Crystal & Symmetry & System & Theory & Remark & Formation enthalpy [eV per atom] \\
\hline
BiAu & Fm-3m & - & r2SCAN+rVV10 & - & 0.03 \\
TmTaOs2 & P4/mmm & - & DFT (r2SCAN) & - & -0.46 \\
Sn2Hf & Cmcm & - & DFT (r2SCAN) & - & -0.21 \\
BeMg2O3 & Imm2 & - & r2SCAN+rVV10 & - & -2.82 \\
Ir2Ta & Cmcm & - & r2SCAN+SOC & - & -0.55 \\
Sn5GaMn6Zr & P-6m2 & - & DFT (r2SCAN) & - & -0.16 \\
GaAlP2 & Cm & - & MACE-MPA-0 (machine-learned potential) & - & -0.52 \\
Sn3SrTe4 & P4/mmm & - & r2SCAN+rVV10 & - & -0.69 \\
C10H14N2O6 & C2 & - & r2SCAN+rVV10 & - & -0.44 \\
(Fe0.125In0.875)2O3 & R-3c & disordered solid solution & r2SCAN+U & - & -1.87 \\
YIn4N5 & I-4m2 & - & PET-OMat-S (machine-learned potential) & - & -0.27 \\
Fe5As & Cmmm & - & DFT (LDA) & doubtful: it includes the strain energy of another functional's geometry & 0.01 \\
ReW3 & Pm-3n & - & DFT (r2SCAN) & - & 0.03 \\
YNHCl & R-3m & - & r2SCAN+D4 & - & -1.72 \\
CoMnB & Pmma & - & DFT (r2SCAN) & - & -0.38 \\
V8Al6NiMgO32 & R3 & - & r2SCAN+rVV10 & - & -2.60 \\
Bi0.25Sb0.75O2 & C2/c & disordered solid solution & DFT (r2SCAN) & - & -1.40 \\
ordered W0.5Mo0.5Rh & P4/mmm & - & DFT (LDA) & - & -0.20 \\
TaTiCN & P31m & - & SOGGA & doubtful: it includes the strain energy of another functional's geometry & -0.77 \\
Ba3GeS5 & P-43m & - & MACE-MPA-0 (machine-learned potential) & - & -1.52 \\
AgY2 & I4/mcm & - & rev-vdW-DF2 & doubtful: it includes the strain energy of another functional's geometry & -0.15 \\
NbHf3O8 & Cmmm & - & MACE-MPA-0 (machine-learned potential) & - & -3.37 \\
Cs2RbP2 & C2/c & - & r2SCAN+rVV10 & - & -0.46 \\
CuCsF2 & Pa-3 & - & r2SCAN+U & - & -2.05 \\